DFT results

Crystal  Space group  Method  Result
Ni8P  I4/mmm, tetragonal  r2SCAN  interband ε2 (3 eV) 10; interband ε2 (5 eV) 6.5
PdPtGa4  P4/mmm  r2SCAN  interband ε2 (3 eV) 10; interband ε2 (5 eV) 4.0
CoTeSe2  P2_1/m, monoclinic  r2SCAN+rVV10  interband ε2 (0.5 eV) 31; interband ε2 (0.75 eV) 20; interband ε2 (1 eV) 21; interband ε2 (1.25 eV) 19; interband ε2 (1.5 eV) 16; interband ε2 (2 eV) 19
MgZn2-type Ru2Tm  -  r2SCAN  interband ε2 (0.5 eV) 67; interband ε2 (0.75 eV) 63; interband ε2 (1 eV) 49; interband ε2 (1.25 eV) 43; interband ε2 (1.5 eV) 43; interband ε2 (2 eV) 35
InAu2Mg3  P4/mmm, tetragonal  r2SCAN  interband ε2 (0.5 eV) 71; interband ε2 (0.75 eV) 67; interband ε2 (1 eV) 54; interband ε2 (1.25 eV) 35; interband ε2 (1.5 eV) 21; interband ε2 (2 eV) 7.8
Bi4In3Mg2  C2/m, monoclinic  r2SCAN+rVV10  interband ε2 (0.5 eV) 41; interband ε2 (0.75 eV) 53; interband ε2 (1 eV) 56; interband ε2 (1.25 eV) 53; interband ε2 (1.5 eV) 45; interband ε2 (2 eV) 36
Ag8Pd3  C2/m, monoclinic  r2SCAN  interband ε2 (3 eV) 7.8; interband ε2 (5 eV) 3.9
Zr6O  P-31c  r2SCAN  interband ε2 (3 eV) 16; interband ε2 (5 eV) 7.4
Ti3TaTe8  R-3m  r2SCAN+rVV10  interband ε2 (0.5 eV) 16; interband ε2 (0.75 eV) 25; interband ε2 (1 eV) 17; interband ε2 (1.25 eV) 12; interband ε2 (1.5 eV) 8.3; interband ε2 (2 eV) 4.8
Sr3Zn8Al3  Immm  r2SCAN  interband ε2 (3 eV) 10; interband ε2 (5 eV) 4.1
Ga2Nb2Sc  P4/mbm, tetragonal  r2SCAN  interband ε2 (0.5 eV) 48; interband ε2 (0.75 eV) 31; interband ε2 (1 eV) 27; interband ε2 (1.25 eV) 21; interband ε2 (1.5 eV) 22; interband ε2 (2 eV) 15
Rh2MgSc2  Immm, orthorhombic  r2SCAN  interband ε2 (0.5 eV) 36; interband ε2 (0.75 eV) 49; interband ε2 (1 eV) 30; interband ε2 (1.25 eV) 16; interband ε2 (1.5 eV) 15; interband ε2 (2 eV) 19